First-principles data

Task: estimate the HISS result for Zr3CoNi2Al3 [P-62m].
Answer: unit cell volume 139.8 Å³, number of atoms in the cell 9 and volume per atom 15.53 Å³

Task: estimate the MS-B86bl result for D022 ZrAl3 [I4/mmm].
Answer: conventional cell volume (Z = 2) 141.4 Å³

Task: estimate the vdW-DF3-opt1 result for ZrNb2Mo [P4/mmm].
Answer: volume of the unit cell 72.15 Å³, number of formula units Z 1 and volume per atom 18.04 Å³

Task: estimate the BEEF-vdW result for Zr6P3Se4S2 [C2/m].
Answer: unit cell volume (30 atoms) 695.3 Å³